DFT results

CaAs2O6 (space group C2/c)
functional: r2SCAN meta-GGA
formation energy from the elements: -1.85 eV per atom

Y4SnGeN (space group Cmcm)
functional: r2SCAN meta-GGA
electron occupation of the 4s subshell per germanium atom: 1.4
centre of gravity of the occupied Ge 4s states with respect to the Fermi energy: -8.54 eV
electron occupation of the 4p subshell per germanium atom: 3.3
centre of gravity of the occupied Ge 4p states with respect to the Fermi energy: -2.27 eV
electron occupation of the 2p subshell per nitrogen atom: 4.1
centre of gravity of the occupied N 2p states with respect to the Fermi energy: -4.11 eV

LiCuO (space group I4/mmm), T = 300 K
functional: r2SCAN meta-GGA
wavenumber below which vibrational modes carry 50% of the heat current: 59 cm^-1
wavenumber below which vibrational modes carry 90% of the heat current: 183 cm^-1

HfTeO5 (space group C2/c)
functional: r2SCAN meta-GGA
average Bader charge of Hf: 2.79 e
average Bader charge of Te: 3.58 e
average Bader charge of O: -1.27 e

YbCdGe (space group P-62m), electron carriers
functional: r2SCAN with spin–orbit coupling
remark: The undoped crystal's own electrons and holes change the coefficient by 10 μV/K or more up to 10²⁰ per cm³ at 300 K, up to 10²¹ at 600 K and up to 10²¹ at 900 K, and the second set's often at heavier doping and lower temperature too. Those values hang on the overlap, and on giving electrons and holes the same relaxation time. r2SCAN can close a real gap
maximum S²σ/τ at 300 K for abs(S) ≥ 100 μV/K: 51 ×10¹⁰ W/(m K² s)

Ag2ZnSiS4 (space group Pmn2_1), T = 300 K
functional: r2SCAN meta-GGA
phonon thermal conductivity: 0.99 W m-1 K-1
isotopically pure κ_ph: 1.0 W m-1 K-1
lattice thermal conductivity κ_L for 100 nm grains: 0.72 W m-1 K-1
lattice thermal diffusivity: 0.56 mm²/s
constant-volume heat capacity: 1.77 MJ/(m³ K)
C_v-weighted anharmonic phonon linewidth as % of frequency: 4.2

AgTa2S4 (space group P-3m1)
functional: r2SCAN+rVV10
calculated band gap with SOC: 0.00 eV

Ba3Ga10GeO20 (space group C2/m)
functional: r2SCAN meta-GGA
energy above the convex hull: 0.0 meV per atom
cohesive energy of the solid: 5.12 eV per atom
calculated density: 5.51 g/cm³

ZnAl2S4 (space group Pm)
functional: r2SCAN meta-GGA
m_e*: 0.31 m₀

amorphous Zr2Al2O7, interstitial Cu, mean over sites
functional: HSE06 hybrid DFT
remark: this method failed its lab check; a learned potential made the glass
effective correlation energy U for charge state +2: 1.96 eV

Cd2Sn2SbP3 (space group C2), self-localized electron
functional: r2SCAN+rVV10
remark: no self-trapped carrier was found
polaron stabilization energy: 0.00 eV

Au2Zn8Ga (space group C2/m)
functional: r2SCAN meta-GGA
absorptive part of the interband relative permittivity at 0.5 eV: 132
absorptive part of the interband relative permittivity at 0.75 eV: 86
absorptive part of the interband relative permittivity at 1 eV: 66
absorptive part of the interband relative permittivity at 1.25 eV: 45
absorptive part of the interband relative permittivity at 1.5 eV: 35
absorptive part of the interband relative permittivity at 2 eV: 19

K3Na2TlBr6 (space group C2/m)
functional: r2SCAN with spin–orbit coupling
magnitude of the valence-band spin splitting: 0.00 meV
valence-band spin-splitting coefficient α: 0.00 eV Å
conduction-electron spin splitting: 0.00 meV
conduction band spin splitting parameter α_c: 0.00 eV Å

FePtCu2 (space group P4mm)
functional: HSE06 hybrid DFT
lowest ω_opt(Γ) (< 0 if imaginary): 91.72 cm^-1

Y3Pt2Ga9 (space group Immm)
functional: r2SCAN meta-GGA
percent change in lattice parameter a per 1% change in volume: 0.31
percent change in lattice parameter b per 1% change in volume: 0.44
Δc/c_0 in percent at a ΔV/V_0 of 1%: 0.25

K2Sr3Mn2(P2O7)3 (space group P21)
functional: r2SCAN+U
energy above the convex hull: 6 meV per atom
calculated density: 3.36 g/cm³